Formula	Space group	Functional	Result
tetragonal Pb₄NiRh	I422	LDA	unit cell volume (12 atoms) 248.6 Å³
Ba28In11	Imm2	r2SCAN	unit cell volume 3686 Å³; number of formula units Z 2